First-principles data

| Compound | Symmetry | System | Functional | Remark | Result |
|---|---|---|---|---|---|
| monoclinic Na5ReO6 | C2/m | holes | HSE06 + SOC | The holes are so heavy that they may hop rather than move in bands, which the calculation assumes | Seebeck coefficient at 900 K and a carrier concentration of 1e+18 cm⁻³ 937 uV/K; Seebeck coefficient at 900 K and a carrier concentration of 1e+19 cm⁻³ 739 uV/K; Seebeck coefficient at 900 K and a carrier concentration of 1e+20 cm⁻³ 541 uV/K; Seebeck coefficient at 900 K and a carrier concentration of 1e+21 cm⁻³ 342 uV/K |
| orthorhombic Ta3N5 | Cmcm | holes | r2SCAN + SOC | - | Seebeck coefficient at 900 K and a carrier concentration of 1e+18 cm⁻³ 681 uV/K; Seebeck coefficient at 900 K and a carrier concentration of 1e+19 cm⁻³ 483 uV/K; Seebeck coefficient at 900 K and a carrier concentration of 1e+20 cm⁻³ 289 uV/K; Seebeck coefficient at 900 K and a carrier concentration of 1e+21 cm⁻³ 117 uV/K |
| rhombohedral Na3Ir(NO2)6 | R-3m | holes | r2SCAN + SOC | - | Seebeck coefficient at 900 K and a carrier concentration of 1e+18 cm⁻³ 802 uV/K; Seebeck coefficient at 900 K and a carrier concentration of 1e+19 cm⁻³ 604 uV/K; Seebeck coefficient at 900 K and a carrier concentration of 1e+20 cm⁻³ 405 uV/K; Seebeck coefficient at 900 K and a carrier concentration of 1e+21 cm⁻³ 204 uV/K |
| orthorhombic BaAu2GeTe4 | I222 | electrons | r2SCAN + SOC | The undoped crystal's own electrons and holes change the coefficient by 10 μV/K or more up to 10¹⁹ per cm³ at 300 K, up to 10²⁰ at 600 K and up to 10²⁰ at 900 K, and the second set's often at heavier doping and lower temperature too. Those values, of which some even have their sign reversed, hang on the overlap, and on giving electrons and holes the same relaxation time. r2SCAN can close a real gap. HSE06 gives these bands a gap of 0.11 eV | Seebeck coefficient at 900 K and a carrier concentration of 1e+18 cm⁻³ 5 uV/K; Seebeck coefficient at 900 K and a carrier concentration of 1e+19 cm⁻³ -3 uV/K; Seebeck coefficient at 900 K and a carrier concentration of 1e+20 cm⁻³ -65 uV/K; Seebeck coefficient at 900 K and a carrier concentration of 1e+21 cm⁻³ -64 uV/K |
| monoclinic Nb2NiSe2S4 | C2/m | holes | HSE06 + SOC | - | Seebeck coefficient at 900 K and a carrier concentration of 1e+18 cm⁻³ -6 uV/K; Seebeck coefficient at 900 K and a carrier concentration of 1e+19 cm⁻³ -6 uV/K; Seebeck coefficient at 900 K and a carrier concentration of 1e+20 cm⁻³ -6 uV/K |
| Sr2CaBN3 | P4/mmm | electrons | r2SCAN + SOC | - | Seebeck coefficient at 900 K and a carrier concentration of 1e+18 cm⁻³ -513 uV/K; Seebeck coefficient at 900 K and a carrier concentration of 1e+19 cm⁻³ -319 uV/K; Seebeck coefficient at 900 K and a carrier concentration of 1e+20 cm⁻³ -151 uV/K |
| orthorhombic Ag3VSe2S2 | Cmm2 | electrons | r2SCAN + SOC | The undoped crystal's own electrons and holes change the coefficient by 10 μV/K or more up to 10¹⁸ per cm³ at 600 K and up to 10²⁰ at 900 K, and the second set's often at heavier doping and lower temperature too. Those values, of which some even have their sign reversed, hang on the gap, and on giving electrons and holes the same relaxation time. r2SCAN usually makes a gap too narrow. HSE06 gives these bands a gap of 1.57 eV; The electrons are so heavy that they may hop rather than move in bands, which the calculation assumes | Seebeck coefficient at 900 K and a carrier concentration of 1e+18 cm⁻³ 403 uV/K; Seebeck coefficient at 900 K and a carrier concentration of 1e+19 cm⁻³ 188 uV/K; Seebeck coefficient at 900 K and a carrier concentration of 1e+20 cm⁻³ -427 uV/K; Seebeck coefficient at 900 K and a carrier concentration of 1e+21 cm⁻³ -267 uV/K |
| orthorhombic NbIrGe | Pnma | holes | r2SCAN + SOC | The undoped crystal's own electrons and holes change the coefficient by 10 μV/K or more up to 10²¹ per cm³ at 300 K, up to 10²¹ at 600 K and up to 10²¹ at 900 K, and the second set's often at heavier doping and lower temperature too. Those values, of which some even have their sign reversed, hang on the overlap, and on giving electrons and holes the same relaxation time | Seebeck coefficient at 900 K and a carrier concentration of 1e+18 cm⁻³ -3 uV/K; Seebeck coefficient at 900 K and a carrier concentration of 1e+19 cm⁻³ -2 uV/K; Seebeck coefficient at 900 K and a carrier concentration of 1e+20 cm⁻³ -2 uV/K; Seebeck coefficient at 900 K and a carrier concentration of 1e+21 cm⁻³ 7 uV/K |
| AgHgPS4 | Pc | holes | r2SCAN + SOC | - | Seebeck coefficient at 900 K and a carrier concentration of 1e+18 cm⁻³ 707 uV/K; Seebeck coefficient at 900 K and a carrier concentration of 1e+19 cm⁻³ 509 uV/K; Seebeck coefficient at 900 K and a carrier concentration of 1e+20 cm⁻³ 316 uV/K; Seebeck coefficient at 900 K and a carrier concentration of 1e+21 cm⁻³ 147 uV/K |
| cubic Rb3OBr | Pm-3m | electrons | r2SCAN + SOC | The undoped crystal's own electrons and holes change the coefficient by 10 μV/K or more up to 10¹⁸ per cm³ at 900 K, and the second set's often at heavier doping and lower temperature too. Those values hang on the gap, and on giving electrons and holes the same relaxation time. r2SCAN usually makes a gap too narrow. HSE06 gives these bands a gap of 1.61 eV | Seebeck coefficient at 900 K and a carrier concentration of 1e+18 cm⁻³ -340 uV/K; Seebeck coefficient at 900 K and a carrier concentration of 1e+19 cm⁻³ -311 uV/K; Seebeck coefficient at 900 K and a carrier concentration of 1e+20 cm⁻³ -140 uV/K |
| Ti3AlC2 | P63/mmc | electrons | HSE06 + SOC | - | Seebeck coefficient at 900 K and a carrier concentration of 1e+18 cm⁻³ 12 uV/K; Seebeck coefficient at 900 K and a carrier concentration of 1e+19 cm⁻³ 12 uV/K; Seebeck coefficient at 900 K and a carrier concentration of 1e+20 cm⁻³ 11 uV/K; Seebeck coefficient at 900 K and a carrier concentration of 1e+21 cm⁻³ 7 uV/K |
| Sr2CaWO6 | I4/m | electrons | HSE06 + SOC | - | Seebeck coefficient at 900 K and a carrier concentration of 1e+18 cm⁻³ -755 uV/K; Seebeck coefficient at 900 K and a carrier concentration of 1e+19 cm⁻³ -557 uV/K; Seebeck coefficient at 900 K and a carrier concentration of 1e+20 cm⁻³ -360 uV/K; Seebeck coefficient at 900 K and a carrier concentration of 1e+21 cm⁻³ -174 uV/K |
| ZnTi(SO4)3 | R3c | holes | r2SCAN + SOC | The holes are so heavy that they may hop rather than move in bands, which the calculation assumes | Seebeck coefficient at 900 K and a carrier concentration of 1e+18 cm⁻³ 874 uV/K; Seebeck coefficient at 900 K and a carrier concentration of 1e+19 cm⁻³ 676 uV/K; Seebeck coefficient at 900 K and a carrier concentration of 1e+20 cm⁻³ 478 uV/K; Seebeck coefficient at 900 K and a carrier concentration of 1e+21 cm⁻³ 277 uV/K |
| monoclinic RbSb2 | C2/m | holes | r2SCAN + SOC | The undoped crystal's own electrons and holes change the coefficient by 10 μV/K or more up to 10¹⁸ per cm³ at 600 K and up to 10¹⁹ at 900 K, and the second set's often at heavier doping and lower temperature too. Those values, of which some even have their sign reversed, hang on the gap, and on giving electrons and holes the same relaxation time. r2SCAN usually makes a gap too narrow. HSE06 gives these bands a gap of 0.83 eV | Seebeck coefficient at 900 K and a carrier concentration of 1e+18 cm⁻³ -31 uV/K; Seebeck coefficient at 900 K and a carrier concentration of 1e+19 cm⁻³ 319 uV/K; Seebeck coefficient at 900 K and a carrier concentration of 1e+20 cm⁻³ 214 uV/K; Seebeck coefficient at 900 K and a carrier concentration of 1e+21 cm⁻³ 66 uV/K |
| rhombohedral ordered In0.5Ga2.5As2 | R3m | holes | r2SCAN + SOC | The undoped crystal's own electrons and holes change the coefficient by 10 μV/K or more up to 10²⁰ per cm³ at 300 K, up to 10²⁰ at 600 K and up to 10²⁰ at 900 K, and the second set's often at heavier doping and lower temperature too. Those values, of which some even have their sign reversed, hang on the overlap, and on giving electrons and holes the same relaxation time. r2SCAN can close a real gap. HSE06 gives these bands no gap | Seebeck coefficient at 900 K and a carrier concentration of 1e+18 cm⁻³ -9 uV/K; Seebeck coefficient at 900 K and a carrier concentration of 1e+19 cm⁻³ -9 uV/K; Seebeck coefficient at 900 K and a carrier concentration of 1e+20 cm⁻³ -8 uV/K; Seebeck coefficient at 900 K and a carrier concentration of 1e+21 cm⁻³ -4 uV/K |
| monoclinic LiAs | P21/c | holes | HSE06 + SOC | - | Seebeck coefficient at 900 K and a carrier concentration of 1e+18 cm⁻³ 558 uV/K; Seebeck coefficient at 900 K and a carrier concentration of 1e+19 cm⁻³ 432 uV/K; Seebeck coefficient at 900 K and a carrier concentration of 1e+20 cm⁻³ 240 uV/K; Seebeck coefficient at 900 K and a carrier concentration of 1e+21 cm⁻³ 86 uV/K |
| tetragonal ordered Sr0.8Ca0.2S | I4/mmm | electrons | HSE06 + SOC | - | Seebeck coefficient at 900 K and a carrier concentration of 1e+18 cm⁻³ -629 uV/K; Seebeck coefficient at 900 K and a carrier concentration of 1e+19 cm⁻³ -431 uV/K; Seebeck coefficient at 900 K and a carrier concentration of 1e+20 cm⁻³ -238 uV/K; Seebeck coefficient at 900 K and a carrier concentration of 1e+21 cm⁻³ -81 uV/K |
| orthorhombic Ca3GaAs3 | Pnma | holes | HSE06 + SOC | - | Seebeck coefficient at 900 K and a carrier concentration of 1e+18 cm⁻³ 505 uV/K; Seebeck coefficient at 900 K and a carrier concentration of 1e+19 cm⁻³ 378 uV/K; Seebeck coefficient at 900 K and a carrier concentration of 1e+20 cm⁻³ 201 uV/K; Seebeck coefficient at 900 K and a carrier concentration of 1e+21 cm⁻³ 71 uV/K |
| YZn3N3 | P63/mmc | holes | r2SCAN + SOC | The undoped crystal's own electrons and holes change the coefficient by 10 μV/K or more up to 10¹⁸ per cm³ at 900 K, and the second set's often at heavier doping and lower temperature too. Those values hang on the gap, and on giving electrons and holes the same relaxation time. r2SCAN usually makes a gap too narrow. HSE06 gives these bands a gap of 1.84 eV | Seebeck coefficient at 900 K and a carrier concentration of 1e+18 cm⁻³ 587 uV/K; Seebeck coefficient at 900 K and a carrier concentration of 1e+19 cm⁻³ 491 uV/K; Seebeck coefficient at 900 K and a carrier concentration of 1e+20 cm⁻³ 295 uV/K; Seebeck coefficient at 900 K and a carrier concentration of 1e+21 cm⁻³ 104 uV/K |
| NaAuF4 | I4/mcm | holes | r2SCAN + SOC | - | Seebeck coefficient at 900 K and a carrier concentration of 1e+18 cm⁻³ 870 uV/K; Seebeck coefficient at 900 K and a carrier concentration of 1e+19 cm⁻³ 672 uV/K; Seebeck coefficient at 900 K and a carrier concentration of 1e+20 cm⁻³ 473 uV/K; Seebeck coefficient at 900 K and a carrier concentration of 1e+21 cm⁻³ 274 uV/K |
| monoclinic KBiO2 | C2/c | holes | HSE06 + SOC | - | Seebeck coefficient at 900 K and a carrier concentration of 1e+18 cm⁻³ 733 uV/K; Seebeck coefficient at 900 K and a carrier concentration of 1e+19 cm⁻³ 535 uV/K; Seebeck coefficient at 900 K and a carrier concentration of 1e+20 cm⁻³ 339 uV/K; Seebeck coefficient at 900 K and a carrier concentration of 1e+21 cm⁻³ 157 uV/K |
| tetragonal Ba2TiSi2O8 | P4bm | holes | r2SCAN + SOC | - | Seebeck coefficient at 900 K and a carrier concentration of 1e+18 cm⁻³ 830 uV/K; Seebeck coefficient at 900 K and a carrier concentration of 1e+19 cm⁻³ 632 uV/K; Seebeck coefficient at 900 K and a carrier concentration of 1e+20 cm⁻³ 434 uV/K; Seebeck coefficient at 900 K and a carrier concentration of 1e+21 cm⁻³ 234 uV/K |
| KSb2(PO4)(SO4)2 | P-1 | electrons | HSE06 + SOC | - | Seebeck coefficient at 900 K and a carrier concentration of 1e+18 cm⁻³ -724 uV/K; Seebeck coefficient at 900 K and a carrier concentration of 1e+19 cm⁻³ -526 uV/K; Seebeck coefficient at 900 K and a carrier concentration of 1e+20 cm⁻³ -328 uV/K; Seebeck coefficient at 900 K and a carrier concentration of 1e+21 cm⁻³ -134 uV/K |
| LaMgAuP2 | P3m1 | holes | HSE06 + SOC | - | Seebeck coefficient at 900 K and a carrier concentration of 1e+18 cm⁻³ 336 uV/K; Seebeck coefficient at 900 K and a carrier concentration of 1e+19 cm⁻³ 386 uV/K; Seebeck coefficient at 900 K and a carrier concentration of 1e+20 cm⁻³ 203 uV/K; Seebeck coefficient at 900 K and a carrier concentration of 1e+21 cm⁻³ 73 uV/K |